Computed values

Q: What does SevenNet-0 (machine-learned potential) give for YFe2Ge2 (space group #139)?
A: The unit cell volume is 162.1 Å³ and the number of formula units Z is 2.

Q: What does DFT (LDA) give for GaB2NP2 (space group #156)?
A: The unit cell volume (6 atoms) is 69.42 Å³.

Q: What does DFT (PBEsol) give for alpha-cristobalite GeO2 (space group #92)?
A: The unit cell volume (12 atoms) is 168.4 Å³.

Q: What does DFT (r2SCAN) give for hexagonal Gd2O3 (space group P-3m1)?
A: The unit cell volume (Z = 1) is 71.00 Å³.

Q: What does r2SCAN+rVV10 give for Bi4SeS5 (space group #11)?
A: The unit cell volume is 511.8 Å³, the number of atoms in the cell is 20 and the volume per atom is 25.59 Å³.

Task: estimate the r2SCAN+SOC result for Ir4RhAl5 (space group P4/m).
Answer: unit cell volume 133.6 Å³, number of formula units Z 1 and volume per atom 13.36 Å³

Task: estimate the HSEsol result for 3R-LaCuO2.
Answer: unit cell volume (hexagonal axes, Z = 3) 211.4 Å³

Task: estimate the PET-OMat-S (machine-learned potential) result for PtCoNi2Ge2Si2 (space group Pm).
Answer: unit cell volume 109.0 Å³ and number of formula units Z 1

Task: estimate the DFT (r2SCAN) result for SrPtGa (space group #62).
Answer: unit cell volume 262.6 Å³, number of atoms in the cell 12 and volume per atom 21.88 Å³

Task: estimate the MACE-MPA-0 (machine-learned potential) result for Au4In2SnSb (space group #139).
Answer: unit cell volume 382.9 Å³ and number of formula units Z 2

Q: What does DFT (r2SCAN) give for K4MgCdO4 (space group #5)?
A: The unit cell volume (20 atoms) is 363.2 Å³.

Q: What does DFT (PBEsol) give for FeTi2Te4 (space group #12)?
A: The unit cell volume (14 atoms) is 294.7 Å³ and the volume per atom is 21.05 Å³.